At the DFT (r2SCAN) level, Al2AsGa3Sb4 [Imm2] (+0.75% uniaxial strain along [010]) shows a strain energy per atom of 0.441 meV/atom and a uniaxial stress (+ tensile, − compressive) of 0.675 GPa.

At the DFT (r2SCAN) level, In7Pd3 [Im-3m] (+2.4% uniaxial strain along [001]) shows a strain energy per atom of 4.287 meV/atom and a uniaxial stress (+ tensile, − compressive) of 2.691 GPa.

According to PET-OMat-S (machine-learned potential), coloradoite (mercury(II) telluride) (+1.5% biaxial strain in the (110) plane, other dimensions held) has a strain energy per atom of 4.435 meV/atom and an avg. in-plane stress (+ = tension) of 1.161 GPa.

At the DFT (r2SCAN) level, BaMg2Si2O7 [C2/c] (+1.5% biaxial strain in the (001) plane) shows a strain energy per atom of 1.549 meV/atom and an avg. in-plane stress (+ = tension) of 1.193 GPa.

At the Hartree-Fock level, In6PSb5 [C222] (+4.5% shear strain between [100] and [010]) shows a strain energy per atom of 9.830 meV/atom and a stress in shear of 1.968 GPa.

At the SevenNet-0 (machine-learned potential) level, a two-dimensional crystal of CdO6Sn5 (-1.6% biaxial strain in its plane) shows a strain energy per atom of 3.689 meV/atom and an average in-plane stress (tensile positive) of -0.968 N/m.

According to SevenNet-0 (machine-learned potential), GaOPS3 [P1] (+2.4% uniaxial strain along [001], other dimensions held) has a strain energy per atom of 1.516 meV/atom and a uniaxial stress (+ tensile, − compressive) of 0.915 GPa.

According to PET-OMAD-S (machine-learned potential), Mg4N6NbTa [Cm] (+0.8% biaxial strain in the (100) plane) has a strain energy per atom of 0.918 meV/atom and an avg. in-plane stress (+ = tension) of 1.392 GPa.

At the MS-B86bl level, TaAs2 [C2/m] (+1% biaxial strain in the (001) plane) shows a strain energy per atom of 3.305 meV/atom and an avg. in-plane stress (+ = tension) of 2.987 GPa.

According to CHGNet 0.3.0 (machine-learned potential), Pb3SnTe4 [C2/m] (+1% biaxial strain in the (001) plane) has a strain energy per atom of 0.499 meV/atom and an avg. in-plane stress (+ = tension) of 0.206 GPa.

According to DFT (r2SCAN), Hg4Se2Te3Zn [I-4m2] (-0.5% biaxial strain in the (001) plane) has a strain energy per atom of 0.245 meV/atom and an avg. in-plane stress (+ = tension) of -0.223 GPa.

According to DFT (r2SCAN), KRhSe2 [R3m] (+1.5% biaxial strain in the (0001) plane) has a strain energy per atom of 4.215 meV/atom and an avg. in-plane stress (+ = tension) of 1.926 GPa.

According to SevenNet-0 (machine-learned potential), strontium hexafluorogermanate (SrGeF6) [Fm-3m] (+2.4% biaxial strain in the (111) plane, other dimensions held) has a strain energy per atom of 6.972 meV/atom and an avg. in-plane stress (+ = tension) of 2.315 GPa.

At the DFT (r2SCAN) level, chalcopyrite magnesium silicon arsenide (+0.8% biaxial strain in the (100) plane) shows a strain energy per atom of 0.894 meV/atom and an avg. in-plane stress (+ = tension) of 0.774 GPa.

According to mBEEF, niobium monoarsenide (NbAs) [I4_1md] (+1.5% shear strain between [100] and [001]) has a strain energy per atom of 0.725 meV/atom and a stress in shear of 1.095 GPa.

At the optB86b-vdW level, Al5As2Sb3 [R-3m] (-3% biaxial strain in the (11-20) plane) (remark: doubtful) shows a strain energy per atom of 13.83 meV/atom.